First-principles data

[r²SCAN+rVV10] Chevrel-phase Mo3Te4(10-11) on top of B1 NdSb(100): work of interfacial separation = 0.682 J m⁻², shortest distance across the interface = 3.13 Å, work function of Mo3Te4 minus that of NdSb = 1.10 eV
[r²SCAN+rVV10] BL NbSe2 (remark: this method failed a lab check: work of separation): interlayer separation energy = 0.376 J m⁻²
[r²SCAN+rVV10] B2 PrCd(100) on top of tetragonal In2S3(001) (remark: this method failed a lab check: work of separation): work of interfacial separation = 2.40 J m⁻²
[r²SCAN+rVV10] tetragonal Y2BiO2(001) on top of hexagonal AgCoO2(10-12) (remark: this method failed a lab check: work of separation): work of interfacial separation = 3.25 J m⁻²
[r²SCAN+rVV10] tetragonal ZrAl3(001) on top of cubic BAs(110) (remark: this method failed a lab check: work of separation): work of interfacial separation = 1.90 J m⁻²
[r²SCAN+rVV10] hexagonal BaAg5(10-10) on top of cubic GaSb(110) (remark: this method failed a lab check: work of separation): work of interfacial separation = 1.42 J m⁻²
[r²SCAN+rVV10] cubic TiN(100) on top of tetragonal Ba2ZnN2(001) (remark: this method failed a lab check: work of separation): work of interfacial separation = 1.45 J m⁻²
[r²SCAN+rVV10] Fm-3m Ag(100) on Fm-3m Li3Sb(100), fit 3 (remark: this method failed a lab check: work of separation): work of interfacial separation = 1.17 J m⁻²